Q: What does DFT (PBEsol) give for PbSn<sub>2</sub>ZnSe<sub>4</sub> [Cm]?
A: The cell volume V is 427.5 Å³ and the number of atoms in the cell is 16.

Task: estimate the GFN1-xTB (tight binding) result for tungsten trisulphide (WS<sub>3</sub>) [P4/nmm] (remark: doubtful: it relaxed to a cell whose proportions differ from the given one's by over 8%).
Answer: unit cell volume (Z = 2) 214.3 Å³

Task: estimate the TPSS result for Ti<sub>2</sub>TaNbRu<sub>2</sub>Al<sub>10</sub> [I4/mmm].
Answer: unit cell volume 489.8 Å³ and number of atoms in the cell 32

Task: estimate the MACE-MPA-0 (machine-learned potential) result for SnSi<sub>3</sub> [R-3m].
Answer: volume of the conventional unit cell (hexagonal axes) 575.5 Å³ and number of atoms in the cell 24

Q: What does DFT-LDA give for In2Se [Pn-3m]?
A: The cell volume (6 atoms) is 270.9 Å³.

Q: What does r2SCAN+rVV10 give for RbHg<sub>2</sub>BSe<sub>4</sub> [I222]?
A: The volume of the unit cell is 424.8 Å³ and the number of atoms in the cell is 16.

Task: estimate the PET-OMat-S (machine-learned potential) result for FeCoPdMn [Pmmm].
Answer: cell volume V (Z = 1) 53.46 Å³

Task: estimate the DFT (r2SCAN) result for Cu2CdSiS2Se2 [C2].
Answer: conventional cell volume (Z = 2) 330.6 Å³

Task: estimate the hybrid DFT (HSE06) result for Ga<sub>2</sub>In<sub>2</sub>As<sub>3</sub>Sb [Fmm2].
Answer: volume of the unit cell 867.5 Å³ and number of atoms in the cell 32

Task: estimate the DFT (r2SCAN) result for Pd<sub>3</sub>Au<sub>2</sub>Mg [Cmmm].
Answer: unit cell volume (Z = 4) 383.8 Å³

Task: estimate the DFT (r2SCAN) result for black phosphorus (P) [Cmce].
Answer: unit cell volume (8 atoms) 165.6 Å³ and volume per atom 20.70 Å³

Q: What does r2SCAN+D3(BJ)-ATM give for Rb<sub>2</sub>InScS<sub>4</sub> [P2/m]?
A: The cell volume (8 atoms) is 196.9 Å³.

Q: What does PET-OMat-S (machine-learned potential) give for Hf<sub>2</sub>PdSi<sub>2</sub> [C2/m]?
A: The volume of the conventional unit cell is 335.0 Å³, the number of atoms in the cell is 20 and the volume per atom is 16.75 Å³.

Task: estimate the HSEsol result for chalcopyrite MgSiP2 [I-42d].
Answer: cell volume V (Z = 4) 328.0 Å³

Q: What does DFT (PBE) give for orthorhombic LuGaO<sub>3</sub>?
A: The cell volume is 221.4 Å³, the number of formula units Z is 4 and the volume per atom is 11.07 Å³.

Task: estimate the DFT (r2SCAN) result for platinum tetrafluoride (PtF<sub>4</sub>) [P2<sub>1</sub>2<sub>1</sub>2<sub>1</sub>].
Answer: conventional cell volume 250.2 Å³, number of atoms in the cell 20 and volume per atom 12.51 Å³

Task: estimate the DFT (PBEsol) result for CaPd<sub>2</sub>Ge<sub>2</sub> [I4/mmm].
Answer: cell volume V 184.1 Å³ and number of formula units Z 2

Task: estimate the r2SCAN+U result for Ca<sub>4</sub>Mn<sub>3</sub>SnO<sub>12</sub> [P2<sub>1</sub>/c].
Answer: unit cell volume 435.2 Å³ and number of atoms in the cell 40

Q: What does DFT (r2SCAN) give for Ra<sub>5</sub>Nb<sub>10</sub>O<sub>19</sub> [I4/mmm]?
A: The conventional cell volume is 972.4 Å³ and the number of atoms in the cell is 68.

Q: What does DFT (PBEsol) give for Mn<sub>2</sub>BiSe [C2/m]?
A: The unit cell volume is 159.3 Å³ and the number of formula units Z is 2.

Task: estimate the DFT (r2SCAN) result for RuPt<sub>3</sub>Cu<sub>2</sub>Al<sub>2</sub> [Fmmm].
Answer: cell volume V (Z = 4) 432.4 Å³

Task: estimate the DFT (PBEsol) result for Sc<sub>3</sub>IrO [R-3c].
Answer: volume of the unit cell (hexagonal axes) 472.0 Å³ and number of formula units Z 6

Task: estimate the DFT-LDA result for cesium hexafluoromanganate(IV) (Cs<sub>2</sub>MnF<sub>6</sub>) [P-3m1].
Answer: unit cell volume 144.6 Å³ and number of formula units Z 1

Q: What does AM05 give for CdSiN<sub>2</sub> [R-3m]?
A: The cell volume (hexagonal axes) is 182.4 Å³, the number of formula units Z is 3 and the volume per atom is 15.20 Å³.